{"formula": "In2Ba3As4", "sg": "C2/m", "xc": "r²SCAN+rVV10", "mean phonon frequency [1/cm]": 109, "Debye temperature θD from the average phonon frequency [K]": 210, "largest phonon band gap [1/cm]": 22, "ZPVE [meV atom⁻¹]": 20.3, "gravimetric heat capacity at constant volume (298 K) [J/(g K)]": 0.232}
{"formula": "tetradymite-type Bi2Te2Se", "sg": "R-3m", "xc": "rev-vdW-DF2", "calculated smallest direct band-gap energy Eg,dir [eV]": 0.13, "experimental value": "band gap = 0.3 eV (n-type)"}
{"formula": "Pd14TiHf", "sg": "P4/mmm", "xc": "r2SCAN", "calculated Eg [eV]": 0.00}
{"formula": "ZrSc2O", "sg": "P63/mmc", "case": "(11-20) facet, 7.9 Å film", "xc": "HSE06", "E_vac − EF [eV]": 3.28}
{"formula": "Ir7Rh", "sg": "Fm-3m", "xc": "r2SCAN", "stiffness matrix element C11 [GPa]": 608, "stiffness matrix element C12 [GPa]": 246, "stiffness matrix element C44 [GPa]": 268}
{"formula": "Mn2NiO6", "sg": "C2/m", "xc": "r²SCAN+U+rVV10", "stiffness matrix element C46 [GPa]": -5.4}
{"formula": "Ni3PdN", "sg": "Pm-3m", "xc": "r2SCAN", "unscreened Drude plasma frequency ħω_p [eV]": 4.46, "−Re(ε)/Im(ε) at a wavelength of 633 nm": 0.44, "solar absorptance at zero transmittance [%]": 40, "light transmittance τv of a 10 nm layer [%]": 41, "mean ε2 over 800–2500 nm (interband only, no Drude term)": 36}
{"formula": "RuLa4N", "sg": "C2/m", "xc": "r²SCAN+rVV10", "number of electrons in occupied 5d states per La atom": 1.9, "band center ε_5d − EF of occupied La states [eV]": -1.86, "number of electrons in occupied 4f states per La atom": 0.2, "band center ε_4f − EF of occupied La states [eV]": -1.96, "number of electrons in occupied 4d states per Ru atom": 7.3, "band center ε_4d − EF of occupied Ru states [eV]": -2.33}
{"formula": "Co2Sn3Se3", "sg": "R-3", "xc": "r2SCAN", "Bader volume averaged over Co sites [Å³]": 12.9, "Bader volume averaged over Sn sites [Å³]": 21.9, "Bader volume averaged over Se sites [Å³]": 24.7}
{"formula": "LiZnH3", "sg": "P21/m", "xc": "r²SCAN+rVV10", "ΔHf [eV atom⁻¹]": -0.16}
{"formula": "SnSi3", "sg": "P3m1", "case": "-2% uniaxial strain along [0001]", "xc": "r2SCAN", "average strain perpendicular to the loading direction [%]": 0.313}
{"formula": "1T-NiTe2", "xc": "PET-OMat-S (machine-learned potential)", "remark": "doubtful: it includes the strain energy of another functional's geometry", "ΔHf [eV atom⁻¹]": -0.23, "experimental value": "formation enthalpy = -21 kcal/mol, or -0.304 eV/atom (298 K)"}
{"formula": "Y2Au on AlAs(110)", "xc": "r²SCAN with HSE06 band edges", "remark": "this method failed its lab check", "p-SBH [eV]": 1.56}
{"formula": "Fe5LaP3", "sg": "Cmcm", "xc": "r2SCAN", "magnetization M [μ_B/atom]": 1.38}
{"formula": "Mn2ErSi2", "sg": "I4/mmm", "xc": "r2SCAN", "volume-normalised absorption cross-section of a small spherical particle in water over 400–700 nm [μm²/μm³]": 15, "volume-normalised absorption cross-section of a small spherical particle in water over 700–1350 nm [μm²/μm³]": 5.2}
{"formula": "AgYLa4", "sg": "P4/mmm", "xc": "r2SCAN", "magnetization [T]": 0.024, "spin polarization at the Fermi level [%]": -19}
{"formula": "Ni5Pt6Mn", "sg": "P2/m", "case": "(001) facet, 6.5 Å film", "xc": "MACE-MPA-0 (machine-learned potential)", "surface energy per unit area [J m-2]": 1.63}
{"formula": "SnGaPt2", "sg": "P-6m2", "xc": "r2SCAN", "position of the reflectivity dip [nm]": 480, "reflectivity at the dip [%]": 45}
{"formula": "CuMg14Ca", "sg": "Amm2", "xc": "r2SCAN", "mean Bader charge on calcium atoms [e]": 1.19, "mean Bader charge on copper atoms [e]": -2.77}
{"formula": "SbSe", "sg": "C2/m", "case": "2D slab, 1 layer", "xc": "r²SCAN+D3(BJ)", "cleavage energy Ecl [J m-2]": 0.38}
{"formula": "GeCl2", "sg": "P212121", "xc": "rVV10", "min. optical phonon freq. at Γ (imag. as negative) [1/cm]": 46.53}
{"formula": "Sc4RhAg2In", "sg": "R-3m", "xc": "r2SCAN", "volume-normalised absorption cross-section of a small spherical particle in water over 400–700 nm [μm²/μm³]": 20, "volume-normalised absorption cross-section of a small spherical particle in water over 700–1350 nm [μm²/μm³]": 8.0}
{"formula": "La4Se7S", "sg": "P1", "xc": "r²SCAN+rVV10", "stiffness matrix element C24 [GPa]": -3.6, "stiffness matrix element C25 [GPa]": -0.1, "stiffness matrix element C26 [GPa]": -0.6, "stiffness matrix element C34 [GPa]": -0.2, "stiffness matrix element C35 [GPa]": -0.6, "stiffness matrix element C36 [GPa]": -0.1}
{"formula": "eriochalcite (CuCl2·2H2O)", "xc": "r²SCAN+rVV10", "me* [m0]": 36.00}
{"formula": "Au2BaGeS4", "sg": "C2221", "xc": "r2SCAN", "hole mass parallel to the c-axis [m0]": 0.43, "b-axis hole effective mass [m0]": 0.48, "hole effective mass along a [m0]": 1.0}
{"formula": "AgGeF5", "sg": "C2/c", "xc": "r2SCAN", "Fröhlich coupling constant α for electrons": 4.04, "electron polaron binding energy Ep [meV]": 169, "conduction-band polaron mass [m0]": 1.4, "⟨ħω_LO⟩ [meV]": 39}
{"formula": "InZnAgMn", "sg": "P4mm", "xc": "r2SCAN", "ΔHf [eV atom⁻¹]": -0.03}
{"formula": "Y2GaSnGe", "sg": "Pmmn", "xc": "r2SCAN", "stiffness matrix element C44 [GPa]": 17.6, "stiffness matrix element C55 [GPa]": 36.2, "stiffness matrix element C66 [GPa]": 67.6}
{"formula": "Ba2Pt4AgZn3", "sg": "P-4m2", "xc": "r2SCAN", "Vzz at the Ba nucleus [×10²¹ V/m²]": 0.76, "unsigned quadrupole coupling constant (QCC) of Ba [MHz]": 4.33, "highest pure quadrupole resonance frequency of barium [MHz]": 2.23, "asymmetry parameter of the electric field gradient at Ag": 0.00}
{"formula": "PuIn2AcTe4", "sg": "P2/m", "xc": "r²SCAN+rVV10", "me* [m0]": 11.00}
{"formula": "UScMg2N4", "sg": "P2/m", "xc": "r2SCAN", "me* (DOS) [m0]": 11, "conduction-band effective DOS at 300 K [per cm³]": 8.6e+20, "energy of the next same-spin conduction band above the lowest conduction band [eV]": 0.00, "hole eff. mass [m0]": 17, "DOS effective mass m*_DOS (holes) [m0]": 17, "NV (300 K) [per cm³]": 1.7e+21}
{"formula": "Hf2NaN3", "sg": "P-3m1", "xc": "BLYP", "V/N [Å3/atom]": 13.1}